Computed values

AcMoB2O6 in R-3 by r2SCAN+U shifted to the HSE06 gap -> real part of the refractive index at 589 nm with the electric field perpendicular to c 1.94, index of refraction along c at a wavelength of 589 nm 1.86
RbMnCl2F in P4/mmm by r2SCAN+U shifted to the HSE06 gap -> real part of the refractive index at 589 nm with the electric field perpendicular to c 1.73, index of refraction along c at a wavelength of 589 nm 1.64
AgKSe in P63/mmc by r2SCAN+rVV10 shifted to the HSE06 gap -> real part of the refractive index at 589 nm with the electric field perpendicular to c 2.77, index of refraction along c at a wavelength of 589 nm 2.15
Al7Mg3Si4O22 in Amm2 by r2SCAN shifted to the HSE06 gap -> n (E ∥ a, λ = 589 nm) 1.61, refractive index n along [010] at λ = 589 nm 1.62, index of refraction along c at a wavelength of 589 nm 1.62
NaGaThCl6 in P42nm by r2SCAN+rVV10 shifted to the HSE06 gap -> real part of the refractive index at 589 nm with the electric field perpendicular to c 1.81, index of refraction along c at a wavelength of 589 nm 1.84
C4H12ClP in P63mc by r2SCAN+rVV10 shifted to the HSE06 gap -> real part of the refractive index at 589 nm with the electric field perpendicular to c 1.59, index of refraction along c at a wavelength of 589 nm 1.58
ScSr2KCl8 in P2/m by r2SCAN+rVV10 shifted to the HSE06 gap -> refractive index (589 nm, 27° from c) 1.67, n (λ = 589 nm, E at 27° to a) 1.69, refractive index n along [010] at λ = 589 nm 1.70
Mg2CaSr3Ba2Si4O16 in Pm by r2SCAN shifted to the HSE06 gap -> refractive index n along [010] at λ = 589 nm 1.75, index of refraction along c at a wavelength of 589 nm 1.75, n (E ∥ a, λ = 589 nm) 1.79